First-principles data

Ba2Mg2Ag (No. 15)
functional: r2SCAN
Mg quadrupolar coupling magnitude: 2.75 MHz
highest Mg NQR frequency: 0.782 MHz
V_zz(Ag): -3.20 ×10²¹ V/m²
η of the EFG at Ag: 0.10

Na2HgO2 (No. 139)
functional: r2SCAN
O quadrupolar coupling magnitude: 8.99 MHz
highest O NQR frequency: 2.70 MHz